r²SCAN+U run on La2VO5 (I41/amd) finished: formation energy from the elements = -3.2 eV/atom
r²SCAN+rVV10 run on KNaReCl6 (P-31c) finished: magnetization M = 0.0 μ_B/atom
Ziman's formula (on r²SCAN's electron-phonon coupling, with PBEsol's spin-orbit correction) run on ZrTa2B6 (P6/mmm), spin-orbit: if heavy finished: r2SCAN phonon-limited temperature coefficient of resistivity α at 300 K with any correction for spin-orbit coupling = 0.462 % per K
r²SCAN run on Ba3Ni2Zn4 (C2/m) finished: principal component of the electric field gradient at the nickel site = 2.33 ×10²¹ V/m², quadrupole asymmetry parameter for nickel = 0.49, unsigned quadrupole coupling constant (QCC) of Ni = 9.12 MHz, highest NQR transition frequency for Ni = 4.74 MHz
HSE run on HfZr7N8O4 (Imm2) finished: calculated minimum direct energy gap = 2.737 eV
r²SCAN run on Y2Ni2Ga (Cmmm) finished: formation energy from the elements = -0.5 eV/atom
r²SCAN+rVV10 run on Fr4TlCl5 (I4) finished: closest Tl–Cl contact distance = 2.92 Å, closest Fr–Cl contact distance = 3.47 Å
r²SCAN+rVV10 run on AuTe2F (Cm), (100) surface plane, outermost layer F, subsurface Te finished: work function φ = 6.6 eV
r²SCAN run on Y3Pd4In7 (C2/m) finished: electron occupation of the 4d subshell per yttrium atom = 1.9, normalized first moment of the occupied Y 4d projected density of states about E_F = -2.19 eV, electron occupation of the 4d subshell per palladium atom = 9.3, normalized first moment of the occupied Pd 4d projected density of states about E_F = -3.31 eV, electron occupation of the 5s subshell per indium atom = 1.1, normalized first moment of the occupied In 5s projected density of states about E_F = -5.96 eV
r²SCAN+rVV10 run on TlTmS2 (R-3m), T = 300 K finished: κ_L ∥ a (within one 100 nm grain) = 1.9 W/(m·K), b-axis lattice thermal conductivity of a single 100 nm grain = 1.9 W/(m·K), grain-interior phonon thermal conductivity parallel to c at 100 nm grain size = 0.87 W/(m·K)
r²SCAN+rVV10 run on PbVO3Cl (Pnma) finished: electron occupation of the 2p subshell per oxygen atom = 4.7, DOS-weighted average of E − E_VBM over occupied O 2p states = -2.58 eV, electron occupation of the 3p subshell per chlorine atom = 5.4, DOS-weighted average of E − E_VBM over occupied Cl 3p states = -1.35 eV
Boltzmann equation in r²SCAN+rVV10 run on Cu2Al2TeSe3 (C2) finished: off-diagonal share of the lattice thermal conductivity at 300 K from r2SCAN Boltzmann transport = 1.38 %, anisotropy factor κ_lat(max)/κ_lat(min) at T = 300 K from the BTE with the r2SCAN meta-GGA = 1.10, minimum over directions of the lattice thermal conductivity κ_l at 300 K from r2SCAN Boltzmann transport = 6.01 W/(m·K), mean relative phonon linewidth at 300 K (dispersion-corrected r2SCAN) = 1.5 %, direction-averaged lattice contribution to the thermal conductivity at 300 K from Boltzmann transport theory at the r2SCAN level = 6.29 W/(m·K)